DFT results

Crystal; Space group; Theory; Result
indium tribromide (InBr3); R-3, no. 148; r²SCAN+rVV10; "m_h* (ab plane) 2.6 mₑ; c-axis hole effective mass 4.3 mₑ"
barium chromate(V) (Ba3Cr2O8); C2, no. 5; r²SCAN+U; "hole effective mass at 5 degrees from the crystallographic a direction 4.8 mₑ; hole effective mass along b 8.0 mₑ; hole eff. mass (5° from ab-plane normal) 13 mₑ"
C4H14F2N2O10P2U2; P-1, no. 2; r²SCAN+rVV10; "hole effective mass m_h* at 4° from [010] 5.7 mₑ; hole effective mass m_h* at 15° from the (100) normal 20 mₑ; hole effective mass m_h* at 19° from [001] 30 mₑ"
RbAgIBr6; Imm2, no. 44; r²SCAN+rVV10; "c-axis hole effective mass 1.6 mₑ; hole effective mass along b 5.3 mₑ; m_h* (∥ a) 16 mₑ"
Cs2TiSe2S; P-1, no. 2; r²SCAN+rVV10; "hole effective mass m_h* at 20° from [010] 4.0 mₑ; hole eff. mass (21° from ab-plane normal) 8.6 mₑ; hole effective mass m_h* at 24° from the (100) normal 24 mₑ"
CaInAlS4; Cmcm; r²SCAN; "m_h* (∥ a) 0.56 mₑ; c-axis hole effective mass 3.0 mₑ; hole effective mass along b 42 mₑ"
CrHfNbO6; P4_2nm, no. 102; r²SCAN+U; "m_h* (ab plane) 5.9 mₑ; c-axis hole effective mass 9.7 mₑ"
BaMnPF; P4/nmm, no. 129; r²SCAN; m_h* (ab plane) 0.54 mₑ
In2NbCl6; P2_1/c, no. 14; r²SCAN+rVV10; "hole effective mass along b 4.5 mₑ; hole effective mass m_h* at 4° from [001] 20 mₑ"
SrSnTe2; P4/mmm; r²SCAN+rVV10; "m_h* (ab plane) 0.079 mₑ; c-axis hole effective mass 0.11 mₑ"
Na3Cd2TcO6; C2/m, no. 12; r²SCAN; "m_h* (∥ a) 2.5 mₑ; hole effective mass along b 3.2 mₑ; effective mass of holes along c* 42 mₑ"
Cs3NaHg2Cl8; P-3m1; r²SCAN+rVV10; "m_h* (ab plane) 2.4 mₑ; c-axis hole effective mass 17 mₑ"
TlAsO3; R-3, no. 148; r²SCAN+rVV10; "m_h* (ab plane) 0.90 mₑ; c-axis hole effective mass 0.28 mₑ"
Tl2CaCdCl6; P4mm; r²SCAN+rVV10; "m_h* (ab plane) 6.1 mₑ; c-axis hole effective mass 1.6 mₑ"
marinite lithium manganese sulfate; -; r²SCAN+U; "hole effective mass at 6 degrees from the crystallographic a direction 24 mₑ; hole effective mass along b 34 mₑ"
CsYGeSe3; P2_1/m, no. 11; r²SCAN+rVV10; "hole effective mass along b 0.44 mₑ; [101] hole mass 1.1 mₑ; hole eff. mass (13° from [10−1]) 22 mₑ"